Within GGA-PBEsol, Sn4Ge2STe5 in P3m1 is found to have a cell volume V (12 atoms) of 337.0 Å³. TiW₃ in R3̄m, rhombohedral was studied in GGA-PBEsol, where its cell volume V (hexagonal axes, Z = 3) equals 186.7 Å³. Within r²SCAN, HfGa2-type TiAl₂ is found to have a cell volume V (Z = 8) of 376.6 Å³. Within PET-OMAD-S (machine-learned potential), Sc₂HfInC in P4/mmm, tetragonal is found to have a cell volume V of 90.14 Å³, a number of formula units Z of 1 and a volume per atom of 18.03 Å³. In4AlN2Sb3 in Imm2 was studied in GGA-PBEsol, where its cell volume V equals 483.1 Å³ and its number of atoms in the cell equals 20. LiInSiO₄ in Pnma, orthorhombic was studied in r²SCAN, where its cell volume V equals 308.8 Å³, its number of formula units Z equals 4 and its volume per atom equals 11.03 Å³. Within r²SCAN, EuRhF₆ in P1̄, triclinic is found to have a cell volume V (8 atoms) of 118.7 Å³. Cu₃NiTi₈S₁₆ in R3m, rhombohedral was studied in r²SCAN, where its cell volume V (hexagonal axes, 84 atoms) equals 1479 Å³ and its volume per atom equals 17.61 Å³. Fe₄CoNiB₄ in C2/m, monoclinic was studied in HSE, where its cell volume V equals 183.4 Å³ and its number of formula units Z equals 2. As₂Sb₂SeSTe₄ in P2/m, monoclinic was studied in HSE06+D3(BJ), where its cell volume V equals 262.8 Å³ and its number of atoms in the cell equals 10. Within MACE-MPA-0+D3(BJ) (machine-learned potential), platinum(IV) sulfide (PtS₂) in P3̄m1, trigonal (remark: doubtful: it relaxed to a cell whose proportions differ from the given one's by over 8%) is found to have a cell volume V of 54.80 Å³, a number of atoms in the cell of 3 and a volume per atom of 18.27 Å³. In₄Al₂As₃N₃ in Cm, monoclinic was studied in GGA-PBE, where its cell volume V (24 atoms) equals 477.5 Å³. Within r²SCAN, Ta₂Nb₃W₂ in C2/m, monoclinic is found to have a cell volume V of 242.5 Å³ and a number of formula units Z of 2. Within r²SCAN, K₂GaInO₄ in P2/m, monoclinic is found to have a cell volume V of 106.4 Å³, a number of formula units Z of 1 and a volume per atom of 13.30 Å³. Within r²SCAN, Ca₂Al₃Sn in R3̄m, rhombohedral is found to have a cell volume V (hexagonal axes) of 405.4 Å³, a number of atoms in the cell of 18 and a volume per atom of 22.52 Å³. Within r2SCAN+rVV10, Ra₆Te₅S in C2/m, monoclinic is found to have a cell volume V of 1079 Å³ and a number of formula units Z of 2. SrVO₃ in P6₃/mmc, hexagonal was studied in r²SCAN, where its cell volume V (30 atoms) equals 351.9 Å³ and its volume per atom equals 11.73 Å³. Hf2TiRu3Al6 in Imm2 was studied in r²SCAN, where its cell volume V (Z = 2) equals 364.2 Å³. MgAu₂Al in Fm3̄m, cubic was studied in DFT-LDA, where its cell volume V equals 255.8 Å³ and its number of atoms in the cell equals 16. Within SevenNet-l3i5 (machine-learned potential), ZrPtZn₂ in F4̄3m, cubic is found to have a cell volume V of 265.1 Å³, a number of atoms in the cell of 16 and a volume per atom of 16.57 Å³. Within r²SCAN, K₄Cu₄Co₃S₈ in P1, triclinic is found to have a cell volume V (19 atoms) of 379.8 Å³. Within BEEF-vdW, lawrencite (FeCl2) in R-3m is found to have a cell volume V (hexagonal axes) of 206.5 Å³ and a number of formula units Z of 3. Within GGA-PBEsol, WHfSi₃C₅ in P3m1, trigonal is found to have a cell volume V of 118.4 Å³ and a number of atoms in the cell of 10. Nb₃VO₆ in P6₃22, hexagonal was studied in r²SCAN, where its cell volume V equals 231.7 Å³ and its number of atoms in the cell equals 20. Within r2SCAN+rVV10, BaGaAlSe4 in P4/nbm is found to have a cell volume V (Z = 2) of 400.1 Å³. Rb₃Ag₃Bi₂ in P6̄m2, hexagonal was studied in DFT-LDA, where its cell volume V equals 251.3 Å³, its number of formula units Z equals 1 and its volume per atom equals 31.41 Å³. holmium polonide (HoPo) in I4/mmm, tetragonal was studied in GGA-PBEsol (remark: doubtful), where its cell volume V (Z = 2) equals 128.4 Å³. Within PET-MAD-S 1.6 (machine-learned potential), Cu2GeSe3 in Cc is found to have a cell volume V (Z = 4) of 518.0 Å³. TiCo2Pt in P4/mmm was studied in r²SCAN, where its cell volume V (Z = 1) equals 51.64 Å³. Within r²SCAN, Li2AgLuCl6 in C2 is found to have a cell volume V (Z = 2) of 457.2 Å³. Within r2SCAN+rVV10, Hf₃S₅ in R3̄m, rhombohedral is found to have a cell volume V (hexagonal axes) of 496.8 Å³, a number of atoms in the cell of 24 and a volume per atom of 20.70 Å³. Within r2SCAN+rVV10, RbNaTl₂Cl₄ in P2/m, monoclinic is found to have a cell volume V of 243.4 Å³ and a number of formula units Z of 1.